## Mn8WNb3 [P3m1, No. 156]
r2SCAN results
resistivity times mean free path along worst axis: 35.9 ×10⁻¹⁶ Ω m²

## I4/mmm MoSi2(001) on Pbam Bi2Al4O9(100)
r²SCAN+rVV10 results
shortest distance across: 3.03 Å
interface dipole: 0.00 eV

## Co3YO6 [C2/m, No. 12]
r²SCAN+U results
shear modulus: 97.0 GPa
Young's modulus: 245 GPa
Poisson ratio: 0.26
density: 5.57 g/cm³
hydrostatic bulk modulus: 169 GPa
universal anisotropy index: 0.78

## NiCoCa [Imma, No. 74]
r2SCAN results
width of hyperbolic range: 0.00 eV
mean interband ε2 from 800 to 2500 nm: 36

## TaRhP [P-62m]
r2SCAN results
energy of formation: -0.84 eV/atom

## Ni4NbP2(001) surface [P4_2/mnm, No. 136], film thickness 5.3 Å
r2SCAN results
computed band gap: 0.00 eV

## SnZr3O8 [I-42m, No. 121], holes
r²SCAN+SOC results
highest power factor over relaxation time (300 K): 32 ×10¹⁰ W/(m K² s)
highest power factor over relaxation time (600 K): 47 ×10¹⁰ W/(m K² s)
highest power factor over relaxation time (900 K): 49 ×10¹⁰ W/(m K² s)

## neptunium tetrabromide [C2/m, No. 12]
r²SCAN+rVV10 shifted to the HSE06 gap results
computed onset above band gap: 0.19 eV
onset of direct absorption at 10 per μm: 2.81 eV
direct absorption at 589 nm: 0.00 per μm
efficiency of an ideal solar cell 0.5 μm thick by direct absorption: 15.8 %

## GaAlLi2I8 [C2, No. 5], uniaxially strained by +0.75% along [001]
PBEsol results
lowest optical phonon at the zone centre (negative if imaginary): 21.45 cm⁻¹
mean electronic relative permittivity: 3.782
long-wavelength refractive index (mean over directions): 1.945

## GaMgSrGe2 [I-4m2, No. 119]
r2SCAN results
energy of formation: -0.44 eV/atom

## KTaO3–LaScO3 heterointerface, pseudomorphic on KTaO3(001)
a dielectric-dependent hybrid+SOC results
hole barrier from the first layer into the second: -0.128 eV
computed first layer's gap: 3.775 eV
computed second layer's gap: 6.200 eV

## SnHgRb2Se4 [I-42m, No. 121]
HSE06 results
volume: 31.8 Å³/atom

## ScTaSi2O8 [I-4m2]
r2SCAN results
isochoric specific heat at 298 K: 0.478 J/(g K)

## Na2MnCr2Se6 [C2/m]
r2SCAN results
rms displacement along one axis at 298 K (Na): 0.148 Å
rms displacement along one axis at 298 K (Mn): 0.091 Å
rms displacement along one axis at 298 K (Cr): 0.092 Å
rms displacement along one axis at 298 K (Se): 0.097 Å

## BaZr4P6O24 [R-3, No. 148]
r2SCAN results
field gradient Vzz (Ba): -21.9 ×10²¹ V/m²
field gradient's asymmetry (Ba): 0.00
quadrupole coupling size (Ba): 125 MHz
highest NQR line (Ba): 62.6 MHz
field gradient Vzz (P): 0.75 ×10²¹ V/m²
field gradient's asymmetry (P): 0.56

## Os2Re6HfScHo2(11-20) surface [P3m1, No. 156]
r2SCAN results
work function: 4.06 eV